DFT results

compound & space group & theory & result \\
\hline
tetragonal BaRh2Ga2 intermetallic & I4/mmm & r2SCAN+rVV10 & current spin polarization (I_maj − I_min)/(I_maj + I_min) 0.0 %; root mean square Fermi velocity 4.56 10⁵ m/s; minimum plasma frequency over all directions 2.68 eV; ρ × λ 32.9 10⁻¹⁶ Ω m²; resistivity–mean free path product along the most favorable axis 28.2 10⁻¹⁶ Ω m²; ρλ along the worst axis 35.8 10⁻¹⁶ Ω m² \\
hexagonal cadmium tantalum sulfide (CdTaS2) & P63/mmc & r2SCAN meta-GGA & current spin polarization (I_maj − I_min)/(I_maj + I_min) 0.0 % \\
orthorhombic rhenium aluminum boride (ReAlB) & Cmcm & r2SCAN+rVV10 & current spin polarization (I_maj − I_min)/(I_maj + I_min) 0.0 %; root mean square Fermi velocity 6.30 10⁵ m/s; minimum plasma frequency over all directions 2.73 eV; ρ × λ 16.2 10⁻¹⁶ Ω m²; resistivity–mean free path product along the most favorable axis 10.4 10⁻¹⁶ Ω m²; ρλ along the worst axis 40.5 10⁻¹⁶ Ω m² \\
orthorhombic Y2Ru intermetallic & Pnma & r2SCAN meta-GGA & current spin polarization (I_maj − I_min)/(I_maj + I_min) 0.0 %; minimum plasma frequency over all directions 1.26 eV; ωp (maximum over directions) 1.82 eV; ρ × λ 55.4 10⁻¹⁶ Ω m²; resistivity–mean free path product along the most favorable axis 44.2 10⁻¹⁶ Ω m²; ρλ along the worst axis 86.6 10⁻¹⁶ Ω m² \\
hexagonal Th3Pd5 intermetallic & P-62m & r2SCAN meta-GGA & current spin polarization (I_maj − I_min)/(I_maj + I_min) 0.0 %; minimum plasma frequency over all directions 3.05 eV; ωp (maximum over directions) 3.93 eV; ρ × λ 19.1 10⁻¹⁶ Ω m²; resistivity–mean free path product along the most favorable axis 14.6 10⁻¹⁶ Ω m²; ρλ along the worst axis 22.5 10⁻¹⁶ Ω m² \\
LiAu2Ga & Fm-3m & r2SCAN meta-GGA & current spin polarization (I_maj − I_min)/(I_maj + I_min) 0.0 %; minimum plasma frequency over all directions 8.42 eV; ωp (maximum over directions) 8.42 eV; ρ × λ 9.0 10⁻¹⁶ Ω m²; resistivity–mean free path product along the most favorable axis 9.0 10⁻¹⁶ Ω m²; ρλ along the worst axis 9.0 10⁻¹⁶ Ω m² \\
HoCCl & C2/m & r2SCAN+rVV10 & current spin polarization (I_maj − I_min)/(I_maj + I_min) 0.0 %; root mean square Fermi velocity 7.43 10⁵ m/s; minimum plasma frequency over all directions 0.41 eV; ρ × λ 23.6 10⁻¹⁶ Ω m²; resistivity–mean free path product along the most favorable axis 12.6 10⁻¹⁶ Ω m²; ωp (maximum over directions) 5.70 eV \\
monoclinic ordered Ta0.5Nb0.5Te2 & P2/m & r2SCAN+rVV10 & current spin polarization (I_maj − I_min)/(I_maj + I_min) -18 %; root mean square Fermi velocity 4.54 10⁵ m/s; minimum plasma frequency over all directions 2.27 eV; ρ × λ 18.8 10⁻¹⁶ Ω m²; resistivity–mean free path product along the most favorable axis 14.8 10⁻¹⁶ Ω m²; ρλ along the worst axis 38.7 10⁻¹⁶ Ω m² \\
hexagonal barium manganese nitride (Ba3MnN3) & P63/m & r2SCAN+rVV10 & current spin polarization (I_maj − I_min)/(I_maj + I_min) 0.0 %; root mean square Fermi velocity 2.65 10⁵ m/s; minimum plasma frequency over all directions 0.35 eV; ρ × λ 52.0 10⁻¹⁶ Ω m²; resistivity–mean free path product along the most favorable axis 18.1 10⁻¹⁶ Ω m²; ρλ along the worst axis 848.5 10⁻¹⁶ Ω m² \\
Ta2Se & P4/nmm & r2SCAN meta-GGA & current spin polarization (I_maj − I_min)/(I_maj + I_min) 0.0 %; minimum plasma frequency over all directions 2.24 eV; ωp (maximum over directions) 3.00 eV; ρ × λ 21.1 10⁻¹⁶ Ω m²; resistivity–mean free path product along the most favorable axis 18.6 10⁻¹⁶ Ω m²; ρλ along the worst axis 29.4 10⁻¹⁶ Ω m² \\
CaPtSi & P213 & r2SCAN meta-GGA & current spin polarization (I_maj − I_min)/(I_maj + I_min) 0.0 %; minimum plasma frequency over all directions 2.85 eV; ωp (maximum over directions) 2.85 eV; ρ × λ 37.7 10⁻¹⁶ Ω m²; resistivity–mean free path product along the most favorable axis 37.7 10⁻¹⁶ Ω m²; ρλ along the worst axis 37.7 10⁻¹⁶ Ω m² \\
hexagonal Y3Pa2Ir3 intermetallic & P63/mcm & r2SCAN meta-GGA & current spin polarization (I_maj − I_min)/(I_maj + I_min) 0.0 %; minimum plasma frequency over all directions 1.96 eV; ωp (maximum over directions) 2.10 eV; ρ × λ 22.2 10⁻¹⁶ Ω m²; resistivity–mean free path product along the most favorable axis 21.3 10⁻¹⁶ Ω m²; ρλ along the worst axis 22.7 10⁻¹⁶ Ω m² \\